Formula & Symmetry & Case & Method & Remark & Highest zone-center phonon frequency [cm⁻¹] \\
\hline
PtCl3I & C2/m, no. 12 & biaxially strained by +1.2% in the (001) plane & r²SCAN+D3(BJ) & doubtful: this method may have relaxed the cell to another structure than the given one; without LO-TO splitting & 332 \\
Zr3Te2Se & R32, no. 155 & - & GGA-PBEsol & without LO-TO splitting & 237 \\
Rh3BSn & I4/mcm, no. 140 & - & PET-OMAD-S (machine-learned potential) & without LO-TO splitting & 644 \\
Sc2(SeO3)(SeO4)(TeO3) & P21/c, no. 14 & - & r²SCAN & without LO-TO splitting & 926 \\